Simulation summary

La2CrNiO6 [R-3] by GGA-PBEsol -> unit cell volume (hexagonal axes) 340.8 Å³, number of atoms in the cell 30, volume per atom 11.36 Å³
WTiC₂ [R3̄m] by DFT-LDA -> unit cell volume (hexagonal axes) 118.6 Å³, number of formula units Z 3
Au₅HCl₄ [I4/mmm] by r²SCAN+D3(BJ) -> unit cell volume 472.4 Å³, number of atoms in the cell 20, volume per atom 23.62 Å³
Ag₂AsPSe₄ [P1] by r²SCAN+rVV10 -> unit cell volume (8 atoms) 204.6 Å³
silicon(IV) oxide (SiO₂) [I4̄2d] by r2SCAN meta-GGA -> unit cell volume 178.8 Å³, number of formula units Z 4
KBaF₃ [Pm3̄m] by GGA-PBEsol -> unit cell volume 99.02 Å³, number of atoms in the cell 5
Mn₄N₃ [C2/c] by r2SCAN meta-GGA -> unit cell volume 285.0 Å³, number of atoms in the cell 28
MnPb₈O [P3m1] by r2SCAN meta-GGA -> unit cell volume 273.1 Å³, number of formula units Z 1
Ti3Nb2Al11 [P4mm] by GGA-PBEsol -> unit cell volume (16 atoms) 250.1 Å³
YAuZn₄ [F4̄3m] by DFT-LDA -> unit cell volume 368.0 Å³, number of atoms in the cell 24
YZrP [Fmmm] by GGA-PBEsol -> unit cell volume (24 atoms) 482.6 Å³
In₃Al₂P₃As₂ [Cm] by GGA-PBEsol -> unit cell volume 484.7 Å³, number of formula units Z 2
RbAlTe2 [C2/c] by r2SCAN meta-GGA -> unit cell volume 630.2 Å³, number of atoms in the cell 16
zinc-blende copper monochloride by PET-OMat-S (machine-learned potential) -> unit cell volume (8 atoms) 157.8 Å³, volume per atom 19.72 Å³
ScGaO₃ [P6₃cm] by HSE06 hybrid DFT -> unit cell volume (Z = 6) 327.4 Å³
potassium hexafluoroplatinate (K₂PtF₆) [Fm3̄m] by HSE06 hybrid DFT -> unit cell volume 598.9 Å³, number of atoms in the cell 36
Ru₂Pt [Immm] by r2SCAN meta-GGA -> unit cell volume 84.60 Å³, number of formula units Z 2
FeSi-type rhenium monosilicide by RPBE -> unit cell volume 111.8 Å³, number of atoms in the cell 8, volume per atom 13.97 Å³
AgPdO₂ [Pmmm] by SCAN -> unit cell volume 54.16 Å³, number of formula units Z 1, volume per atom 13.54 Å³
Y₃GaO₆ [Cmc2₁] by r²SCAN+D3(BJ)+SOC -> unit cell volume (Z = 4) 525.5 Å³
LaAg3O4 [Pm-3n] by GGA-PBEsol -> unit cell volume 223.3 Å³, number of formula units Z 2, volume per atom 13.95 Å³
A15 V3Pt [Pm-3n] by DFT-LDA -> unit cell volume 104.7 Å³, number of formula units Z 2
SrLaAu₂P₂ [P3̄m1] by r2SCAN meta-GGA -> unit cell volume 137.1 Å³, number of atoms in the cell 6, volume per atom 22.85 Å³
LaRhTe [F4̄3m] by WC -> unit cell volume (Z = 4) 298.0 Å³